Within r2SCAN, trigonal AcRhSbO6 (P-31c) is found to have a Sb 5s electron count per atom (filled states) of 0.7, a Sb 5p electron count per atom (filled states) of 1.0 and an O 2p electron count per atom (filled states) of 4.8. monoclinic Ta2O5 (Cm) was studied in r2SCAN, where its highest longitudinal piezoelectric constant e equals 1.56 C m⁻², its longitudinal d_max equals 5.7 pC/N, its largest piezoelectric shear constant d equals 10.4 pC/N, its magnitude of the hydrostatic piezoelectric coefficient dh equals 2.2 pC/N, its max. longitudinal piezo voltage constant g equals 19.9 mV m/N and its (k_t²)_max equals 2.5 %. Within AM05, tetragonal K2NaTiOF5 (I4mm) is found to have a cell volume per atom of 15.0 Å^3/atom. orthorhombic Pd8In2Ga (Immm) was studied in r2SCAN, where its ε″ (interband, 0.5 eV) equals 82, its ε″ (interband, 0.75 eV) equals 46, its ε″ (interband, 1 eV) equals 31, its ε″ (interband, 1.25 eV) equals 28, its ε″ (interband, 1.5 eV) equals 25 and its ε″ (interband, 2 eV) equals 16. tetragonal Sr2RhAuN (P4/mmm) was studied in PET-OMat-S (machine-learned potential), where its softest optical mode frequency at q = 0 (negative if unstable) equals 40.55 cm-1. Within r2SCAN, NaCuHfTe2S (Cmcm) is found to have a Cu 3d electron count per atom (filled states) of 9.7, a centroid of the occupied Cu 3d PDOS (E_VBM = 0) of -2.88 eV, a Hf 5d electron count per atom (filled states) of 2.8, a Te 5s electron count per atom (filled states) of 1.8, a centroid of the occupied Te 5s PDOS (E_VBM = 0) of -11.52 eV and a Te 5p electron count per atom (filled states) of 4.6. Within PBEsol, orthorhombic Pb3S2Se (Cmcm) (remark: without LO-TO splitting) is found to have a highest Γ-point phonon frequency of 194 cm-1. KBeTiS3 (Cmcm) was studied in r2SCAN, where its Ti 3d PDOS at EF (states/eV/Ti atom) equals 0.52 and its S 3p PDOS at EF (states/eV/S atom) equals 0.023.